First-principles data

- Au2TiGa (Fm-3m): r2SCAN (remark: elastically unstable) elastic constant (C11) 147 GPa, elastic constant (C12) 151 GPa, elastic constant (C44) 53.4 GPa
- tetragonal Ho1 Mg1 Sn1 (I4/mmm, no. 139), (001) slab: r2SCAN work function 3.25 eV